[DFT-r2SCAN] BiSn3Ni12 (space group P4/mmm): bare intraband plasma frequency ħω_p = 2.16 eV, smallest eigenvalue of the unscreened plasma frequency tensor = 1.87 eV, lowest-energy plasmon = 16.39 eV, plasmonic FOM (−Re ε/Im ε) at 633 nm = 0.70, solar absorptance of an opaque sample = 35 %, daylight transmission at 10 nm thickness = 28 %